Computed values

Calculations on CrMnIrAl (space group F-43m) with DFT-r2SCAN yield a density of states at the Fermi level with spin-orbit coupling of 0.42 per eV per atom and a SOC-corrected cohesive energy of 4.72 eV per atom.
With DFT-r2SCAN, we obtain for CuLaAs2 (space group I4/mmm) a 5d-projected local density of states at the Fermi level per eV per lanthanum atom of 0.14, a 4f-projected local density of states at the Fermi level per eV per lanthanum atom of 0.059, a 3d-projected local density of states at the Fermi level per eV per copper atom of 0.12, a 4s-projected local density of states at the Fermi level per eV per arsenic atom of 0.015 and a 4p-projected local density of states at the Fermi level per eV per arsenic atom of 0.26.
With r2SCAN+U, we obtain for hulsite (Fe3O5B) an iron 3d occupation number per atom of 6.0, an occupied Fe 3d band centre relative to the VBM of -4.59 eV, a boron 2p occupation number per atom of 1.0, an occupied B 2p band centre relative to the VBM of -6.42 eV, an oxygen 2p occupation number per atom of 5.1 and an occupied O 2p band centre relative to the VBM of -4.66 eV.
Calculations on SnGe5P6 (space group Cm) (pressure: 1.5 GPa) with r2SCAN+D3(BJ) yield a unit-cell edge length a of 6.325 Å, a cell length b of 10.95 Å, a lattice parameter c of 7.780 Å, a crystallographic density Dx of 4.273 g/cc, a mean nearest-neighbour (NN) spacing of 2.344 Å and a shortest center-to-vertex distance in the Sn coordination polyhedron of 2.496 Å.
With DFT-r2SCAN, we obtain for Yb3SiO (space group Pnma) a plasma energy ħω_p of 0.91 eV, a r.m.s. Fermi speed of 1.65 ×10⁵ m/s, a λ × ρ0 of 122 ×10⁻¹⁶ Ω m², an ωp,min of 0.90 eV, a maximum plasma frequency of 0.92 eV and a product of bulk resistivity and mean free path (ρ0λ) along the optimal axis of 119 ×10⁻¹⁶ Ω m².
With DFT-PBEsol, we obtain for SnCd5STeSe4 (space group Cm) a cell volume per atom of 23.1 A^3/atom.
With r2SCAN with HSE06 band edges, we obtain for an interstitial H atom (H_{i}) in topaz-type Al2GeO4F2 a (+/-) CTL above the VBM of 4.92 eV and a (+/-) CTL below the CBM of 1.55 eV.
With DFT-r2SCAN, we obtain for Sn3Zn4MgBa2 (space group P-4m2) a crystallographic density Dx of 6.03 g/cc.